## NaTbSe<sub>2</sub> (I4<sub>1</sub>/amd, tetragonal)
r2SCAN meta-GGA results
energy separation to the next conduction band at the CBM: 1.15 eV
smallest energy separation to the next band among states near the valence band maximum: 0.00 eV
hole effective mass in the lightest direction: 0.48 m0
hole effective mass in the heaviest direction: 1.05 m0
depth of the highest opposite-spin valence state below the valence band maximum: 0.00 eV
VB1–VB2 splitting at the VBM: 0.06 eV

## Zr<sub>3</sub>Cu<sub>4</sub>Si<sub>6</sub> (I4/mmm, tetragonal)
r2SCAN meta-GGA results
calculated E<sub>g</sub>: 0.00 eV